Calculated properties

| Compound | Space group | Theory | Remark | Result |
|---|---|---|---|---|
| rhombohedral YZrFeAl3 | R3m, no. 160 | PBEsol | - | unit cell volume (hexagonal axes, Z = 3) 314.4 Å³ |
| AgPd2CrO4 | C2/c | PBE+U | - | unit cell volume 429.1 Å³; number of formula units Z 4 |
| cubic Laves phase NaPt2 | - | r2SCAN | - | unit cell volume (24 atoms) 422.9 Å³ |
| TaMo4C | P4mm | r2SCAN | - | unit cell volume (48 atoms) 681.6 Å³ |
| C49 HfSi2 | Cmcm | PBEsol | - | unit cell volume 190.4 Å³; number of formula units Z 4 |
| triclinic NaH2As3O9 | P-1, no. 2 | SevenNet-l3i5+D3(BJ) (machine-learned potential) | - | unit cell volume 353.1 Å³; number of formula units Z 2; volume per atom 11.77 Å³ |
| Ag | Im-3m | MACE-MPA-0 (machine-learned potential) | - | unit cell volume 36.52 Å³; number of atoms in the cell 2; volume per atom 18.26 Å³ |
| tetragonal In4GeBi2S | I-42m, no. 121 | PBEsol | - | unit cell volume 520.0 Å³; number of formula units Z 2 |
| monoclinic C20H14F2 | P2_1/c, no. 14 | r2SCAN+rVV10 | - | unit cell volume (72 atoms) 655.9 Å³ |
| K3Ag2 | C2/c | r2SCAN+rVV10 | - | unit cell volume 732.4 Å³; number of formula units Z 4 |
| tetragonal niobium phosphide | I4_1md, no. 109 | LDA | - | unit cell volume (Z = 4) 122.2 Å³ |
| TaVI6 | P42/m | r2SCAN+U+rVV10 | - | unit cell volume (Z = 2) 610.9 Å³ |
| gold | - | PET-OMat-S (machine-learned potential) | - | unit cell volume (4 atoms) 71.75 Å³ |
| orthorhombic Dy7Ir2Te2 | Imm2, no. 44 | r2SCAN | - | unit cell volume (22 atoms) 584.8 Å³ |
| tetragonal V4N3 | I4/mmm, no. 139 | r2SCAN | - | unit cell volume 132.6 Å³; number of atoms in the cell 14; volume per atom 9.470 Å³ |
| tetragonal Y2RuAgC | P4/mmm, no. 123 | optB88-vdW | - | unit cell volume (5 atoms) 97.17 Å³; volume per atom 19.43 Å³ |
| orthorhombic K2Li2Te5 | Cmcm, no. 63 | r2SCAN+rVV10 | - | unit cell volume (Z = 4) 1134 Å³ |
| AlO | I4/mmm | WC | - | unit cell volume 103.0 Å³; number of formula units Z 4 |
| hexagonal EuPt2B | P6_222, no. 180 | PBE+U | - | unit cell volume 209.5 Å³; number of formula units Z 3 |
| monoclinic HfZrCN | P2/m, no. 10 | rev-vdW-DF2 | - | unit cell volume 98.27 Å³; number of formula units Z 2 |
| trigonal Ge2ScGaTe5 | P3m1, no. 156 | LDA | - | unit cell volume (Z = 1) 238.9 Å³ |
| monoclinic YLuSi2O7 | C2/m, no. 12 | PBEsol | - | unit cell volume (44 atoms) 561.1 Å³ |
| ScZrInGa | P4mm | SevenNet-l3i5 (machine-learned potential) | doubtful: it relaxed to a cell whose proportions differ from the given one's by over 8% | unit cell volume 83.09 Å³; number of formula units Z 1 |
| tetragonal Ta2VC3 | I4/mmm, no. 139 | PBEsol | - | unit cell volume (Z = 2) 124.6 Å³; volume per atom 10.39 Å³ |